{"compound": "cubic double perovskite WZnBa₂O₆", "method": "rVV10", "unit-cell volume (40 atoms) [Å³]": 555.6}
{"compound": "SrBaB₂F₁₀", "space_group": "Imm2", "method": "PET-MAD-S 1.6 (machine-learned potential)", "unit-cell volume [Å³]": 363.5, "number of formula units Z": 2, "volume per atom [Å³]": 12.98}
{"compound": "MnLaSbO₆", "space_group": "P312", "method": "r2SCAN+U", "unit-cell volume (9 atoms) [Å³]": 119.1}
{"compound": "1T-VSe₂", "method": "BLYP", "remark": "it relaxed far from the starting structure", "unit-cell volume (Z = 1) [Å³]": 130.7, "volume per atom [Å³]": 43.57}
{"compound": "MgH₁₂TeO₉", "space_group": "R3", "method": "DFT (r2SCAN)", "unit-cell volume (hexagonal axes, Z = 3) [Å³]": 608.3}
{"compound": "Rh₆ScAs₄", "space_group": "P-6m2", "method": "DFT (r2SCAN)", "unit-cell volume [Å³]": 167.4, "number of formula units Z": 1, "volume per atom [Å³]": 15.22}
{"compound": "Rh₄CdZnO₈", "space_group": "F-43m", "method": "MACE-MPA-0 (machine-learned potential)", "unit-cell volume [Å³]": 678.4, "number of formula units Z": 4}
{"compound": "Cu₃Pt₄Fe₂", "space_group": "C2/m", "method": "DFT (r2SCAN)", "unit-cell volume (Z = 2) [Å³]": 242.8}
{"compound": "Zn2SiO4-III", "space_group": "Pnma", "method": "rigid-ion Morse (force field)", "unit-cell volume (28 atoms) [Å³]": 339.8}
{"compound": "InAgS₂", "space_group": "P3m1", "method": "PET-OMAD-S (machine-learned potential)", "unit-cell volume (Z = 1) [Å³]": 84.22}
{"compound": "ordered Ba₀.₅Sr₀.₅AlGaO₄", "space_group": "P-3", "method": "WC", "unit-cell volume (14 atoms) [Å³]": 197.3}
{"compound": "BiNa₂H", "space_group": "I4mm", "method": "DFT-PBEsol", "unit-cell volume [Å³]": 215.9, "number of atoms in the cell": 8, "volume per atom [Å³]": 26.99}
{"compound": "SbAl₄BAs₆", "space_group": "P3m1", "method": "OFR2", "unit-cell volume [Å³]": 271.8, "number of formula units Z": 1, "volume per atom [Å³]": 22.65}
{"compound": "ZrRu3B", "space_group": "Pm-3m", "method": "DFT (r2SCAN)", "unit-cell volume (5 atoms) [Å³]": 69.10}
{"compound": "antiperovskite Co3MgC", "space_group": "Pm-3m", "method": "DFT (r2SCAN)", "remark": "doubtful: the cells may be in different spin or electronic states, so their differences needn't come from the stated change", "unit-cell volume (Z = 1) [Å³]": 53.09}
{"compound": "MoSBr", "space_group": "F-43m", "method": "DFT (r2SCAN)", "unit-cell volume [Å³]": 1008, "number of atoms in the cell": 48, "volume per atom [Å³]": 20.99}
{"compound": "Ni₂ZrSiGe", "space_group": "I4mm", "method": "DFT (r2SCAN)", "unit-cell volume (Z = 6) [Å³]": 423.0}
{"compound": "Ti₂SiSbTe₂", "space_group": "P-4m2", "method": "HSE06+D3(BJ)", "unit-cell volume [Å³]": 113.9, "number of formula units Z": 1, "volume per atom [Å³]": 18.98}
{"compound": "La₂OS₂", "space_group": "Pnma", "method": "DFT-PBEsol", "unit-cell volume (Z = 4) [Å³]": 444.5}
{"compound": "GaAlP2", "space_group": "P3m1", "method": "DFT-PBE", "unit-cell volume [Å³]": 83.57, "number of atoms in the cell": 4, "volume per atom [Å³]": 20.89}
{"compound": "Cu₇Ca₂", "space_group": "R-3m", "method": "DFT (r2SCAN)", "unit-cell volume (hexagonal axes, 54 atoms) [Å³]": 833.8}
{"compound": "Zr4Se7S", "space_group": "R3m", "method": "GFN1-xTB (tight binding)", "unit-cell volume (hexagonal axes) [Å³]": 939.1, "number of formula units Z": 3}
{"compound": "PbZnTe2", "space_group": "R3m", "method": "DFT-PBE", "unit-cell volume (hexagonal axes) [Å³]": 454.6, "number of atoms in the cell": 12, "volume per atom [Å³]": 37.88}
{"compound": "In₂CaSb", "space_group": "P4/mmm", "method": "DFT (r2SCAN)", "unit-cell volume [Å³]": 108.6, "number of atoms in the cell": 4}
{"compound": "YLa₃N₄", "space_group": "Pm-3m", "method": "DFT-PBEsol", "unit-cell volume (8 atoms) [Å³]": 137.3, "volume per atom [Å³]": 17.16}
{"compound": "CaFe2O4-type Y₂SrO₄", "method": "DFT (r2SCAN)", "unit-cell volume [Å³]": 409.4, "number of formula units Z": 4}
{"compound": "KSc2F7", "space_group": "C2/m", "method": "r2SCAN+rVV10", "unit-cell volume (Z = 4) [Å³]": 540.4}
{"compound": "GaZnNi", "space_group": "P4₂/mmc", "method": "TM", "unit-cell volume [Å³]": 86.95, "number of atoms in the cell": 6}
{"compound": "Ba2CuNbO6", "space_group": "Fm-3m", "method": "DFT (r2SCAN)", "unit-cell volume [Å³]": 524.4, "number of formula units Z": 4}
{"compound": "Mg2Nb2O7", "space_group": "C2/m", "method": "PET-OMAD-S (machine-learned potential)", "unit-cell volume [Å³]": 296.8, "number of formula units Z": 2, "volume per atom [Å³]": 13.49}
{"compound": "LuYO₃", "space_group": "Pm-3m", "method": "MACE-MPA-0 (machine-learned potential)", "unit-cell volume (Z = 1) [Å³]": 73.76, "volume per atom [Å³]": 14.75}
{"compound": "Ge3SnC4", "space_group": "P-6m2", "method": "GFN1-xTB (tight binding)", "unit-cell volume [Å³]": 143.2, "number of formula units Z": 1, "volume per atom [Å³]": 17.89}